First-principles data

compound & space group & system & theory & remark & result \\
\hline
AcScUO6 & P-31c & - & hybrid DFT (HSE06) & - & calculated band gap 3.97 eV \\
BeICl & C2/m & - & r2SCAN+rVV10 shifted to the HSE06 gap & - & refractive index at 589 nm (at 30° from a) 1.77; refractive index at 589 nm (along b) 1.90; refractive index at 589 nm (at 55° from c) 1.92 \\
YPd9In2 & P4/mmm & - & DFT (r2SCAN) & - & plasma frequency 3.92 eV; rms Fermi velocity 3.74 ×10⁵ m/s; resistivity times mean free path 14.3 ×10⁻¹⁶ Ω m²; lowest plasma frequency 3.12 eV; highest plasma frequency 4.26 eV; resistivity times mean free path along best axis 12.8 ×10⁻¹⁶ Ω m² \\
CaIrNiP$_{2}$ & I$\bar{4}$m2 & - & DFT-PBEsol & - & lowest optical phonon at the zone centre (negative if imaginary) 94.05 cm⁻¹ \\
InAs0.0625P0.9375/In0.375Ga0.625As on InP(110) & - & - & HSE06 + spin-orbit coupling & - & electron barrier from the first layer into the second -0.302 eV; hole barrier from the first layer into the second -0.436 eV; calculated first layer's gap 1.313 eV; calculated second layer's gap 0.575 eV \\
YSc5Ni4 & P4/mmm & - & DFT (r2SCAN) & - & interband ε2 (3 eV) 12; interband ε2 (5 eV) 8.7 \\
beta-silicon nitride & - & B$_{Si}$-P$_{Si}$ pair & hybrid DFT (HSE06) & shallow levels aren't counted & highest stable charge 1 e \\
KMnHP$_{3}$O$_{10}$ & C2/c & - & hybrid DFT (HSE06) & - & calculated band gap 2.63 eV \\
Cs$_{6}$O & I4/mmm & - & DFT (r2SCAN) & - & least plasma energy over polarisations 1.83 eV; ratio of the second-greatest to the greatest of the three principal plasma energies 1; share of sunlight that a flat surface absorbs 58 %; transmittance of daylight through a film 10 nm thick 91 %; plasmonic quality −ε1/ε2 at 633 nm 0.53; reflectance at 633 nm 34 % \\
ZrPdPt$_{2}$ & P4/mmm & - & DFT (r2SCAN) & - & unscreened plasma energy of free electrons 2.52 eV; lowest plasmon 12.66 eV; sunlight absorbed by an opaque piece 43 %; daylight through a 10 nm film 9 %; width of hyperbolic range 0.00 eV; mean interband ε2 from 800 to 2500 nm 11 \\
CoRhSn4 & C2/c & - & DFT (r2SCAN) & - & sizes of spin moments (with spin-orbit coupling, Co) 0.62 μB \\
K$_{3}$Ca(PO$_{4}$)$_{2}$ & C2/m & - & DFT (r2SCAN) & - & mean electron effective mass 2.30 m_e \\
Sc$_{4}$Bi$_{2}$AsTe & P2/m & - & r2SCAN+rVV10 & metallic, and in good metals electrons carry most of the heat & bulk over shear modulus 1.65; longitudinal sound speed 4.43 km/s; transverse sound speed 2.57 km/s; mean sound speed 2.85 km/s; Debye temperature 291 K; minimum lattice thermal conductivity 0.63 W/(m K) \\
SrPt$_{5}$Ge$_{3}$ & Cmcm & - & DFT (r2SCAN) & - & states at the Fermi level 0.35 per eV per atom \\
Pd2B on F-terminated diamond(110) & - & - & DFT (r2SCAN) & - & interface energy -3.33 J/m² \\
Ge2Se5 & I41cd & - & r2SCAN+rVV10 & - & calculated least direct gap 1.95 eV \\